formula  space group  case  functional  remark  result  experimental value
MgBaO2  Cmcm, orthorhombic  -  r2SCAN  -  constant-volume heat capacity at 50 K 17.6 J/(mol K); constant-volume heat capacity at 100 K 40.0 J/(mol K); constant-volume heat capacity at 200 K 69.2 J/(mol K); constant-volume heat capacity at 298 K 82.4 J/(mol K); constant-volume heat capacity at 600 K 94.8 J/(mol K); constant-volume heat capacity at 1000 K 98.0 J/(mol K)  -
germanium monosulfide (GeS)  P63mc, hexagonal  -  r2SCAN+rVV10  -  constant-volume heat capacity at 50 K 15.8 J/(mol K); constant-volume heat capacity at 100 K 29.0 J/(mol K); constant-volume heat capacity at 200 K 41.8 J/(mol K); constant-volume heat capacity at 298 K 45.8 J/(mol K); constant-volume heat capacity at 600 K 48.8 J/(mol K); constant-volume heat capacity at 1000 K 49.4 J/(mol K)  GeS (Pnma): heat capacity = 47.4 J/(mol K) (298 K)
Hf4CuSi4  C2/m  -  r2SCAN  -  energy above hull (E_hull) 0.0 meV atom⁻¹; cohesive energy of the solid 6.13 eV atom⁻¹; DOS at EF 0.32 per eV per atom; band-structure Sommerfeld coefficient γ_band 6.84 mJ/(mol K²); ρ 10.07 g cm⁻³; formation enthalpy with spin-orbit coupling -0.795 eV atom⁻¹  -
InAg5Sr6  Immm, orthorhombic  -  r2SCAN  -  energy above hull (E_hull) 58 meV atom⁻¹; cohesive energy of the solid 2.57 eV atom⁻¹; DOS at EF 0.74 per eV per atom; band-structure Sommerfeld coefficient γ_band 20.9 mJ/(mol K²); ρ 5.38 g cm⁻³  -
Ni2CaB2  C2/c, monoclinic  -  r2SCAN  -  energy above hull (E_hull) 0.0 meV atom⁻¹; cohesive energy of the solid 5.17 eV atom⁻¹; DOS at EF 0.21 per eV per atom; band-structure Sommerfeld coefficient γ_band 2.45 mJ/(mol K²); ρ 4.91 g cm⁻³  -
TmTe2  P4/nmm, tetragonal  -  r2SCAN+rVV10  4f levels left out  energy above hull (E_hull) 74 meV atom⁻¹; DOS at EF 0.15 per eV per atom; band-structure Sommerfeld coefficient γ_band 1.08 mJ/(mol K²); ρ 8.39 g cm⁻³; formation enthalpy with spin-orbit coupling -1.273 eV atom⁻¹  -
chalcopyrite SnBeP2  -  -  r2SCAN+rVV10, harmonic, at constant volume  -  harmonic phonon specific heat Cph at 298 K using the r2SCAN functional 81.2 J/(mol K)  -
IrTh2Br2  R-3m, rhombohedral  -  r2SCAN+rVV10  -  energy above hull (E_hull) 0.0 meV atom⁻¹; cohesive energy of the solid 6.16 eV atom⁻¹; DOS at EF 0.54 per eV per atom; band-structure Sommerfeld coefficient γ_band 6.40 mJ/(mol K²); ρ 8.93 g cm⁻³; formation enthalpy with spin-orbit coupling -1.496 eV atom⁻¹  -
ZnNi4Sc  F-43m, cubic  -  r2SCAN  -  energy above hull (E_hull) 0.0 meV atom⁻¹; cohesive energy of the solid 4.40 eV atom⁻¹; DOS at EF 0.59 per eV per atom; band-structure Sommerfeld coefficient γ_band 8.40 mJ/(mol K²); ρ 7.66 g cm⁻³  -
Al2RuCuCo4  Cmmm, orthorhombic  -  PBEsol+DMFT  -  Sommerfeld parameter γ 68.840 mJ/(mol K²)  -
PdPtS2  Pmmm  -  PBEsol+DMFT  -  Sommerfeld parameter γ 0.764 mJ/(mol K²)  -
Fe5Co  Amm2, orthorhombic  +0.8% [100] uniaxial strain  PBEsol+DMFT  -  Sommerfeld parameter γ 28.002 mJ/(mol K²)  -
Rh2SbAs  P21/m  -  r2SCAN  -  energy above hull (E_hull) 37 meV atom⁻¹; cohesive energy of the solid 4.58 eV atom⁻¹; DOS at EF 0.46 per eV per atom; band-structure Sommerfeld coefficient γ_band 4.36 mJ/(mol K²); ρ 9.73 g cm⁻³; formation enthalpy with spin-orbit coupling -0.495 eV atom⁻¹  -
Sm3Co4Ge13  Pm-3n  -  r2SCAN  -  energy above hull (E_hull) 84 meV atom⁻¹; DOS at EF 0.29 per eV per atom; band-structure Sommerfeld coefficient γ_band 13.6 mJ/(mol K²); ρ 7.98 g cm⁻³  -
CrRh6Pd  P4/mmm  -  PBEsol+DMFT  -  Sommerfeld parameter γ 38.000 mJ/(mol K²)  -
La6PtAg5  Cmmm  -  r2SCAN  -  energy above hull (E_hull) 24 meV atom⁻¹; cohesive energy of the solid 4.05 eV atom⁻¹; DOS at EF 0.78 per eV per atom; band-structure Sommerfeld coefficient γ_band 22.1 mJ/(mol K²); ρ 8.00 g cm⁻³; formation enthalpy with spin-orbit coupling -0.416 eV atom⁻¹  -